Simulation summary

Crystal, Space group, System, Method, Remark, Result
Pd3Cu5, "Cmmm, no. 65", "neutral vacant Cu site (Va_Cu) (site 2 of 3), 32-atom host supercell", HSE, -, electronic density of states near the Fermi level (within about 0.4 eV) 0.233 states/eV per atom
Y5Si2O12, C2/m, -, HSE, -, electronic density of states near the Fermi level (within about 0.4 eV) 0.357 states/eV per atom
CaMg8, I4/mmm, "Li substituting for Mg (next to 1 Ca and 11 Mg), 1 in 24", r2SCAN+D3(BJ), -, electronic density of states near the Fermi level (within about 0.4 eV) 0.443 states/eV per atom
NaLi2MoO4, P-421m, -, r²SCAN, -, electronic density of states near the Fermi level (within about 0.4 eV) 0.183 states/eV per atom; DOS spin polarization near EF 75.26 %; maximum atom-resolved spin moment 0.746 Bohr magnetons; ΔE vs. I-42m order 414.0 meV per atom
ZrTiTa2N4, "Pmm2, no. 25", -, MS-PBEl, -, electronic density of states near the Fermi level (within about 0.4 eV) 0.358 states/eV per atom
Cr3Si-type Nb3Pt, -, "substitutional Pb impurity at the Nb site (Pb_Nb), doped with 16.7% lead", HSE, -, electronic density of states near the Fermi level (within about 0.4 eV) 0.613 states/eV per atom
Y2Co4SiGe, "Amm2, no. 38", "(1,1) superlattice", GGA-PBEsol, -, electronic density of states near the Fermi level (within about 0.4 eV) 0.738 states/eV per atom; DOS spin polarization near EF -8.99 %; maximum atom-resolved spin moment 0.296 Bohr magnetons
Rh3Ni3Cu2Al8, "P4/mmm, no. 123", "neutral Rh-on-Al antisite defect (Rh_Al) (14-fold site), 32-atom host supercell", HSE, -, electronic density of states near the Fermi level (within about 0.4 eV) 0.310 states/eV per atom
Ag2TlO4, "I41/a, no. 88", -, r²SCAN, "doubtful: the average over energy may be far from the value at the Fermi level itself, and can even change the other way", electronic density of states near the Fermi level (within about 0.4 eV) 0.477 states/eV per atom
HfTiNiW3, "R3m, no. 160", -, HSE, -, electronic density of states near the Fermi level (within about 0.4 eV) 0.773 states/eV per atom; G_Hill 71.56 GPa; aggregate Young's modulus Y (VRH) 193.6 GPa; Γ-point frequency of the computational cell's topmost phonon branch 307.0 cm-1; enthalpy of mixing ΔH_mix from the F-43m end members HfTiNi4 and HfTiW4 175.0 meV per atom; Voigt-Reuss-Hill Poisson ratio ν_VRH 0.353
W3Pb, "Pm-3n, no. 223", -, GGA-PBEsol, -, electronic density of states near the Fermi level (within about 0.4 eV) 0.571 states/eV per atom
HfSnSe2Te2, "P-3m1, no. 164", "substitutional Bi impurity at the Hf site (Bi_Hf), 1 in every 4 substituted", HSE06+D3(BJ), -, electronic density of states near the Fermi level (within about 0.4 eV) 0.170 states/eV per atom
Rh4Ni, "I4/mmm, no. 139", -, r2SCAN+rVV10, -, electronic density of states near the Fermi level (within about 0.4 eV) 1.414 states/eV per atom
HfS, P63/mmc, -, rSCAN, -, electronic density of states near the Fermi level (within about 0.4 eV) 0.322 states/eV per atom
Au2InAl3, P-4m2, "Ge substituting for In, 1 in 4", DFT-LDA, -, electronic density of states near the Fermi level (within about 0.4 eV) 0.291 states/eV per atom
V3FeO6, "R3, no. 146", -, GGA-PBEsol, doubtful: it relaxed to a cell whose proportions differ from the given one's by over 8%, electronic density of states near the Fermi level (within about 0.4 eV) 0.517 states/eV per atom; DOS spin polarization near EF 68.72 %; G_Hill 80.32 GPa; aggregate Young's modulus Y (VRH) 213.2 GPa; Γ-point frequency of the computational cell's topmost phonon branch 610.0 cm-1; maximum atom-resolved spin moment 3.091 Bohr magnetons
AgP2VS6, -, 2D sheet, r²SCAN, not the ground state, electronic density of states near the Fermi level (within about 0.4 eV) 0.226 states/eV per atom; DOS spin polarization near EF 60.27 %; maximum atom-resolved spin moment 1.809 Bohr magnetons
HfMn2Cu3, "P4/mmm, no. 123", -, HSE, -, electronic density of states near the Fermi level (within about 0.4 eV) 0.463 states/eV per atom; DOS spin polarization near EF 7.85 %; maximum atom-resolved spin moment 4.504 Bohr magnetons
Sc3YN2, "P63/mmc, no. 194", under 4 GPa pressure, GGA-PBEsol, -, electronic density of states near the Fermi level (within about 0.4 eV) 0.680 states/eV per atom
Mg2In4AlZnSn4, "I222, no. 23", -0.5% (010) biaxial strain, HSE, doubtful, electronic density of states near the Fermi level (within about 0.4 eV) 0.310 states/eV per atom
Fe5Co4Ni, "P4/m, no. 83", "neutral vacant Fe site (Va_Fe) (next to 8 Co), 30-atom host supercell", GGA-PBEsol, -, electronic density of states near the Fermi level (within about 0.4 eV) 0.868 states/eV per atom; DOS spin polarization near EF -60.47 %; net spin magnetization integrated over the cell 60.28 Bohr magnetons; maximum atom-resolved spin moment 2.697 Bohr magnetons
Ba2IrO4, "I4/mmm, no. 139", "substitutional P impurity at the Ir site (P_Ir), 1 in every 5 substituted", GGA-PBEsol, -, electronic density of states near the Fermi level (within about 0.4 eV) 0.372 states/eV per atom
Mn2FeAl, "P4/mmm, no. 123", -, HSE, -, electronic density of states near the Fermi level (within about 0.4 eV) 0.386 states/eV per atom; DOS spin polarization near EF -32.72 %; maximum atom-resolved spin moment 3.395 Bohr magnetons
Ba4Au3, P-1, -, HSE, -, electronic density of states near the Fermi level (within about 0.4 eV) 0.597 states/eV per atom
Ca2RuNiGe2, "P-4m2, no. 115", "neutral Ge-on-Ru antisite defect (Ge_Ru), 24-atom host supercell", MS0, -, electronic density of states near the Fermi level (within about 0.4 eV) 0.510 states/eV per atom
La2ScTe2S2, I4/mmm, "neutral N interstitial, 35-atom cell", GGA-PBEsol, -, electronic density of states near the Fermi level (within about 0.4 eV) 0.399 states/eV per atom
WTiMo2Te8, Imm2, -1.2% uniaxial strain along [010], r2SCAN+rVV10, -, electronic density of states near the Fermi level (within about 0.4 eV) 0.372 states/eV per atom; total energy per atom referenced to zero strain 0.588 meV per atom; tension-positive uniaxial stress -0.458 GPa
V2Mo3, Fmmm, -, HISS, -, electronic density of states near the Fermi level (within about 0.4 eV) 0.496 states/eV per atom
ZrTi3V8, "P3m1, no. 156", -, HSE, doubtful: it relaxed to a cell whose proportions differ from the given one's by over 8%, electronic density of states near the Fermi level (within about 0.4 eV) 0.977 states/eV per atom
ScHf2Cu9, "C2/m, no. 12", "substitutional Pd impurity at the Cu site (Pd_Cu) (site 3 of 3), 1 in every 27 substituted", HSE, -, electronic density of states near the Fermi level (within about 0.4 eV) 0.591 states/eV per atom
Ba7ZrCa4Au4, "Fmm2, no. 42", near configuration, r2SCAN+SOC, -, electronic density of states near the Fermi level (within about 0.4 eV) 0.977 states/eV per atom
InSbTe3, "P2/m, no. 10", -, rev-vdW-DF2, -, electronic density of states near the Fermi level (within about 0.4 eV) 0.389 states/eV per atom; enthalpy of mixing ΔH_mix from the R-3m end members In2Te3 and Sb2Te3 -0.323 meV per atom